Calculated properties

Co3RuGa4 (space group No. 47) was studied in r2SCAN (remark: metallic, and in good metals electrons carry most of the heat), where its B/G equals 1.79, its longitudinal sound velocity equals 5.75 km/s, its transverse sound velocity equals 3.26 km/s, its v_m equals 3.62 km/s, its Debye temperature T_D equals 468 K and its theoretical minimum κ_L equals 1.3 W/m-K.

Ba2CuMgMn2F14 (space group No. 2) was studied in r2SCAN+U, where its energy above the convex hull equals 26 meV per atom and its ρ equals 4.66 g/cm³.

Fe3AuN (space group Pm-3m) was studied in r2SCAN (remark: metallic, and in good metals electrons carry most of the heat), where its B/G equals 2.27, its longitudinal sound velocity equals 5.43 km/s, its transverse sound velocity equals 2.86 km/s, its v_m equals 3.20 km/s, its Debye temperature T_D equals 420 K and its theoretical minimum κ_L equals 1.2 W/m-K.

Within r2SCAN, RhGeS (space group No. 14) (carriers: holes, per-atom: 0.1) is found to have a r2SCAN T_c for p-type doping of 0.1 holes per atom of 4.0 K, a superconducting T_c from an anisotropic r2SCAN calculation at a hole concentration of 0.1 per atom of 4.1 K, an electron-phonon coupling strength calculated with r2SCAN at a hole concentration of 0.1 per atom of 0.59 and a logarithmic average phonon frequency ω_log at 0.1 holes per atom in r2SCAN of 17.7 meV.

Within r2SCAN+rVV10, Na3Tl3AgCl8 (space group No. 12) is found to have a Weiss temperature of -24 K.

BaNb3S6 (space group No. 193) was studied in r2SCAN, where its magnitude of the S quadrupole coupling constant equals 4.07 MHz and its highest NQR transition frequency for S equals 2.06 MHz.

LaFeSi(001) (space group No. 129) was studied in r2SCAN, where its r2SCAN-calculated energy of nondissociative adsorption of NH3 equals -0.58 eV.

Within r2SCAN, Y2V3Ni (space group No. 5) is found to have a volume of 19.0 Å^3/atom.

Ni substituting for Au (next to 3 Au) in La2Au3Cu (space group Pmm2) (1 in 12) was studied in HSE06, where its ΔE_sub equals 0.98 eV.

Within r2SCAN+rVV10, Cu3(SeO3)2Cl2 (space group No. 12) is found to have an exfoliation energy (E_exf) of 18.1 meV/Å², an exfoliation energy per atom of 38 meV per atom, an ionisation energy of the monolayer of 6.76 eV and a monolayer electron affinity of 5.68 eV.

Within HSE06, the point defect C_O in Tm3B5O12 (space group No. 53) (4g site at (0.25, 0.34, 0.25)) (remark: further charges may be stable; 4f levels left out) is found to have a transition level (+4/+2) above E_v of 1.88 eV, a transition level (+4/+2) below E_c of 5.29 eV, a double donor level (+2/+1) above E_v of 2.14 eV, a double donor level (+2/+1) below E_c of 5.03 eV, a donor level (+1/0) above E_v of 2.65 eV and a donor level (+1/0) below E_c of 4.52 eV.

Sc2ZrCo2 (space group No. 127) was studied in r2SCAN+SOC, where its Co orbital magnetic moment (spin quantization axis along [1 −1 0]) equals 0.046 μB, its Sc orbital moment for magnetization along the c axis equals 0.000 μB and its Co orbital moment for magnetization along the c axis equals 0.041 μB.

Y on 6H-SiC(0001) was studied in r2SCAN, where its specific interface energy γ_i equals 0.61 J/m2.

Within r2SCAN with HSE06 band edges, MgCdO2 (space group Cm) is found to have an n-type pinning energy below the conduction band minimum of -1.87 eV.

GeH3F (space group No. 14) was studied in rev-vdW-DF2 (remark: doubtful), where its m_h* (harmonic average over directions) equals 9.249 m_e.

Within r2SCAN+rVV10, Ba2HfSeS3 (space group No. 71) is found to have a magnitude of the Hf quadrupole coupling constant of 780 MHz, a highest NQR transition frequency for Hf of 165 MHz, an EFG V_zz (Se) of -3.03 ×10²¹ V/m² and an EFG asymmetry (Se) of 0.82.